Simulation summary

Calculations on Mg2NiP2 in Cmcm with r2SCAN+rVV10 yield a magnetic moment of 0.00 μB/formula unit.
With r2SCAN, we obtain for Fe<sub>2</sub>Rh<sub>3</sub>Al in #164 a magnetic moment of 8.91 μB/formula unit.
With PBE, we obtain for Lu<sub>2</sub>Sc<sub>2</sub>Hf<sub>3</sub>O<sub>12</sub> in #1 a magnetic moment of 0.00 μB/formula unit.
Calculations on Ta<sub>2</sub>MnSi<sub>3</sub> in #194 with r2SCAN yield a magnetic moment of 1.05 μB/formula unit.
With r2SCAN, we obtain for LiSn<sub>2</sub>Te<sub>3</sub> in #164 a magnetic moment of 0.00 μB/formula unit.
With HSE06, we obtain for BaMg(BO<sub>3</sub>)F in #174 a magnetic moment of 0.00 μB/formula unit.
Calculations on LiAlO2 in Pna21 with r2SCAN yield a magnetic moment of 0.00 μB/formula unit.
Calculations on CaZrO<sub>3</sub> in #161 with r2SCAN0 yield a magnetic moment of 0.00 μB/formula unit.